First-principles data

PBEsol gives Ga1 Ir1 (Pnma) a conventional cell volume (8 atoms) of 116.9 Å³ and a volume per atom of 14.62 Å³.

r2SCAN predicts that B2 Mo3 (Immm) has a conventional cell volume of 115.7 Å³, a number of formula units Z of 2 and a volume per atom of 11.57 Å³.

PBE predicts that InGa5N6 (Cm) has a conventional cell volume (24 atoms) of 298.4 Å³ and a volume per atom of 12.43 Å³.

SevenNet-l3i5 (machine-learned potential) predicts that InN (indium(III) nitride) (P-6m2) has a conventional cell volume (Z = 1) of 27.41 Å³.

MACE-MPA-0 (machine-learned potential) predicts that Al1 Co3 (Fm-3m) has a conventional cell volume of 184.3 Å³ and a number of formula units Z of 4.

r2SCAN+U gives Cr3(PO4)2 (chromous phosphate) (P21/c) a conventional cell volume of 306.5 Å³ and a number of atoms in the cell of 26.

r2SCAN predicts that C2 Nb3 (Fddd) has a conventional cell volume (Z = 16) of 1050 Å³ and a volume per atom of 13.12 Å³.

PET-OMat-S (machine-learned potential) predicts that Nb1 Si4 W1 (Amm2) has a conventional cell volume (12 atoms) of 173.5 Å³ and a volume per atom of 14.46 Å³.